akdalaite (Al5O7(OH))
functional: r2SCAN
formation energy: -3.07 eV per atom

SrGeF6 [#225]
functional: r2SCAN+SOC
formation energy: -3.30 eV per atom

Th6NiC4 [#63]
functional: r2SCAN
formation energy: -0.39 eV per atom

BaSrPd4Sn4 [#2]
functional: r2SCAN
formation energy: -0.74 eV per atom

Ba2AlTaO6 [#225]
functional: r2SCAN
formation energy: -3.30 eV per atom

Mg7Zn5 [#12]
functional: r2SCAN
formation energy: -0.04 eV per atom

Bi3Te [Pmm2]
functional: r2SCAN+rVV10
formation energy: -0.03 eV per atom

Sc5Co2Sb [#140]
functional: r2SCAN
formation energy: -0.42 eV per atom